According to a dielectric-dependent hybrid+SOC, La0.5Bi0.5GaO3/KNbO3 on KNbO3(001) (remark: this method failed a lab check: barrier for electrons) has an electron barrier from La0.5Bi0.5GaO3 into KNbO3 of -1.735 eV.
At the r2SCAN level, Zr4TaW2Tc3C5 [No. 123] shows a total magnetic moment per atom of 0.00 μB/atom.
At the r2SCAN level, a neutral As vacancy in TiCoAs [Pnma] (As-rich) shows a formation energy before geometry optimization of 4.70 eV.
According to HSE06, CrNpCl6 [No. 12] has a theoretical bandgap energy of 1.31 eV.
At the PBEsol level, wurtzite BeO [No. 186] (strained +6.75% in shear between [1-100] and [11-20]) shows an energy relative to the unstrained structure of 15.22 meV per atom and a shear stress of 10.46 GPa.
At the r2SCAN level, Y2ZrInO [No. 123] shows a total magnetic moment per atom of 0.00 μB/atom.
At the r2SCAN level, Zr3GeO8 [No. 121] shows a proportion of the positive part of the thermal expansion coefficient α at 300 K cancelled by phonons with Grüneisen parameter γ < 0, from the r2SCAN functional of 0.00 % and an orientationally averaged coefficient of linear thermal expansion αL at 300 K from fully quasiharmonic r²SCAN calculations of 6.4 10⁻⁶/K.
According to HSE06, the (110) surface of LiTaCoAl [F-43m] (16.6 Å film) has a work function Φ of 3.51 eV.
According to r2SCAN, Hf2MnFe3 [No. 166] has a N(EF) including spin-orbit coupling of 0.39 per eV per atom and a cohesive energy per atom with spin-orbit coupling (SOC) of 5.08 eV/atom.
At the v2-sregTM level, CdCoOS [No. 129] shows a reflectance R at λ = 589 nm of 28.61 %, an index of refraction at 589 nm of 2.166, a k at 589 nm of 1.454, an index of refraction at 193 nm of 1.767 and a k at 193 nm of 1.245.
At the r2SCAN level, CsPr(SO4)2 [No. 52] (300 K) shows a median speed of the phonons responsible for heat conduction along the easiest heat-flow direction of 1.5 km/s and a median phonon lifetime (heat-carrying modes, κ_max direction) of 5.4 ps.
According to r2SCAN+rVV10, K(110) on TiB(101) (FeB structure) has an ideal work of separation of 1.02 J/m2, a work of adhesion (capped at twice the metal surface energy) of 0.26 J/m2, a Young contact angle θY of 0 deg and a vertical distance across the interface of 2.25 Å.
At the r2SCAN level, the (001) surface plane of Sr3In2Ge [No. 63] (In termination above Sr) shows a work function Φ of 3.10 eV.
At the r2SCAN level, Sr2MgS3 [No. 62] shows a bulk modulus K of 50 GPa.
According to r2SCAN, Pa5S6 [No. 12] has a N(EF) including spin-orbit coupling of 1.20 per eV per atom.
At the r2SCAN+SOC level, C20H22O6 [C2] shows a r2SCAN+SOC band gap of 4.31 eV.
At the r2SCAN level, WNi6Ir [No. 69] shows a N(EF) including spin-orbit coupling of 0.90 per eV per atom and a cohesive energy per atom with spin-orbit coupling (SOC) of 5.17 eV/atom.
According to r2SCAN with hybrid band edges, the Si3Ge/HfxGe1−xO2 (x = 0.8) interface (remark: a learned potential made the glass; this method failed its lab check) has an electron barrier from Si3Ge into Hf0.8Ge0.2O2 of 1.816 eV and a hole barrier from Si3Ge into Hf0.8Ge0.2O2 of 3.338 eV.
According to r2SCAN, Cu2O(PO4) [No. 58] has an energy above the hull (EAH) of 38 meV per atom, an energy of cohesion of 4.59 eV/atom and a crystal density of 4.12 g cm⁻³.
According to r2SCAN, ScCuIn2 [No. 139] has an interband part of Im ε(ω) at a photon energy of 3 eV of 12 and an interband part of Im ε(ω) at a photon energy of 5 eV of 7.6.
According to r2SCAN, Zr2Au [No. 12] has a shortest Zr–Au bond length of 2.89 Å.
At the r2SCAN level, SrLa2WO7 [No. 14] shows a hole mass mh at 3 degrees from [10−1] of 5.0 m_0, a hole effective mass along b of 6.7 m_0 and a hole mass mh at 24 degrees from [101] of 15 m_0.
According to r2SCAN, InGa2AlAs4 [No. 6] (uniaxially strained by +1.5% along [100]) has an a-axis lattice constant of 7.178 Å, a cell parameter along the b axis of 4.071 Å, a lattice parameter c of 7.092 Å, a crystal density of 4.953 g cm⁻³, a mean nearest-neighbour distance of 2.480 Å and a shortest bond length from Ga to its first coordination sphere of 2.439 Å.
According to r2SCAN, LaPtAl [No. 62] has a bulk modulus K of 98 GPa.